First-principles data

ordered CuAlTe0.5Se1.5 (space group No. 5) / DFT (r2SCAN) / mean Bader basin volume (Cu): 15.7 Å³ / mean Bader basin volume (Al): 6.9 Å³ / mean Bader basin volume (Te): 39.7 Å³ / mean Bader basin volume (Se): 32.9 Å³
Pd-Al compound PdAl3 (space group No. 62) / DFT (r2SCAN) / mean Bader basin volume (Pd): 33.1 Å³ / mean Bader basin volume (Al): 10.6 Å³
Nb3Co6Si2 (niobium cobalt silicide) (space group No. 229) / DFT (r2SCAN) / mean Bader basin volume (Nb): 14.6 Å³ / mean Bader basin volume (Co): 11.1 Å³ / mean Bader basin volume (Si): 13.0 Å³
ordered Cu2Te0.5Se2.5 (space group No. 59) / DFT (r2SCAN) / mean Bader basin volume (Cu): 13.6 Å³ / mean Bader basin volume (Te): 30.2 Å³ / mean Bader basin volume (Se): 25.0 Å³
Sr4Mg3 (space group P6/mmm) / DFT (r2SCAN) / mean Bader basin volume (Sr): 35.7 Å³ / mean Bader basin volume (Mg): 45.9 Å³
Rb6SnCl8 (rubidium tin chloride) (space group No. 148) / r2SCAN+rVV10 / mean Bader basin volume (Rb): 27.3 Å³ / mean Bader basin volume (Sn): 21.9 Å³ / mean Bader basin volume (Cl): 35.4 Å³
Mn2Ni9As (manganese nickel arsenide) (space group No. 123) / DFT (r2SCAN) / mean Bader basin volume (Mn): 10.1 Å³ / mean Bader basin volume (Ni): 11.1 Å³ / mean Bader basin volume (As): 14.1 Å³
Ag3BiS3 (silver bismuth sulfide) (space group No. 148) / DFT (r2SCAN) / mean Bader basin volume (Ag): 20.1 Å³ / mean Bader basin volume (Bi): 21.5 Å³ / mean Bader basin volume (S): 25.1 Å³
Sr4Ti3MoO12 (strontium titanium molybdenum oxide) (space group No. 12) / r2SCAN+U / mean Bader basin volume (Sr): 15.7 Å³ / mean Bader basin volume (Ti): 6.7 Å³ / mean Bader basin volume (Mo): 9.8 Å³ / mean Bader basin volume (O): 12.6 Å³
ZnCr5S8 (space group I-4m2) / DFT (r2SCAN) / mean Bader basin volume (Zn): 13.3 Å³ / mean Bader basin volume (Cr): 10.5 Å³ / mean Bader basin volume (S): 23.3 Å³
RbNaNpCl6 (rubidium sodium neptunium chloride) (space group No. 163) / r2SCAN+U / mean Bader basin volume (Rb): 29.6 Å³ / mean Bader basin volume (Na): 9.3 Å³ / mean Bader basin volume (Np): 18.4 Å³ / mean Bader basin volume (Cl): 36.7 Å³
Ti13Se24 (titanium selenide) (space group No. 2) / DFT (r2SCAN) / mean Bader basin volume (Ti): 9.7 Å³ / mean Bader basin volume (Se): 28.8 Å³
Ti-Nb-Co compound Ti2NbCo3 (space group No. 74) / DFT (r2SCAN) / mean Bader basin volume (Ti): 9.9 Å³ / mean Bader basin volume (Nb): 14.8 Å³ / mean Bader basin volume (Co): 16.0 Å³
MnZr(BO3)2 (space group No. 148) / r2SCAN+U / mean Bader basin volume (Mn): 10.1 Å³ / mean Bader basin volume (Zr): 10.0 Å³ / mean Bader basin volume (B): 1.5 Å³ / mean Bader basin volume (O): 13.5 Å³
Co5MnSe8 (cobalt manganese selenide) (space group No. 216) / DFT (r2SCAN) / mean Bader basin volume (Co): 11.2 Å³ / mean Bader basin volume (Mn): 14.5 Å³ / mean Bader basin volume (Se): 23.2 Å³
Mg4Au2Ge (magnesium gold germanide) (space group No. 166) / DFT (r2SCAN) / mean Bader basin volume (Mg): 6.7 Å³ / mean Bader basin volume (Au): 40.9 Å³ / mean Bader basin volume (Ge): 29.5 Å³
Sr3OS2 (space group No. 164) / DFT (r2SCAN) / mean Bader basin volume (Sr): 18.4 Å³ / mean Bader basin volume (O): 20.6 Å³ / mean Bader basin volume (S): 33.3 Å³
La-Pt-Al compound La3Pt3Al8 (space group No. 12) / DFT (r2SCAN) / mean Bader basin volume (La): 21.5 Å³ / mean Bader basin volume (Pt): 34.4 Å³ / mean Bader basin volume (Al): 13.6 Å³
InSnSe2 (indium tin selenide) (space group No. 107) / r2SCAN+rVV10 / mean Bader basin volume (In): 21.6 Å³ / mean Bader basin volume (Sn): 23.2 Å³ / mean Bader basin volume (Se): 29.0 Å³
Ce3NbO7 (cerium niobium oxide) (space group No. 63) / r2SCAN+U / mean Bader basin volume (Ce): 17.7 Å³ / mean Bader basin volume (Nb): 9.1 Å³ / mean Bader basin volume (O): 14.4 Å³
GdCl3 (space group Cmcm) / r2SCAN+rVV10 / mean Bader basin volume (Gd): 15.8 Å³ / mean Bader basin volume (Cl): 26.8 Å³
Ca-Ag-Al compound Ca12Ag6Al (space group No. 204) / DFT (r2SCAN) / mean Bader basin volume (Ca): 19.1 Å³ / mean Bader basin volume (Ag): 45.0 Å³ / mean Bader basin volume (Al): 72.6 Å³
Sc2Zr4Ga3N3 (scandium zirconium gallium nitride) (space group No. 15) / DFT (r2SCAN) / mean Bader basin volume (Sc): 10.5 Å³ / mean Bader basin volume (Zr): 14.3 Å³ / mean Bader basin volume (Ga): 25.0 Å³ / mean Bader basin volume (N): 13.0 Å³
AmReH9 (space group P63/mmc) / DFT (r2SCAN) / mean Bader basin volume (Am): 21.4 Å³ / mean Bader basin volume (Re): 13.2 Å³ / mean Bader basin volume (H): 6.6 Å³